compound & symmetry & functional & result \\
\hline
tetragonal Nb$_{4}$CuAl & #97 & HSE06 hybrid DFT & density of states within about 0.2 eV of the Fermi level 0.624 states/eV per atom; shear modulus (Hill average) 85.21 GPa; Young's modulus (Hill average) 220.5 GPa; elastic constant C11 254.4 GPa; elastic constant C12 155.8 GPa; elastic constant C13 116.3 GPa \\
AgPtF5 & C2/c & HSE06 hybrid DFT & computed band gap 1.34 eV \\
monoclinic RbBeSnCl$_{5}$ & #15 & r2SCAN+rVV10 & computed least direct gap with spin-orbit coupling 3.17 eV \\
tetragonal TiIn & #123 & r2SCAN meta-GGA & states at the Fermi level 0.38 per eV per atom \\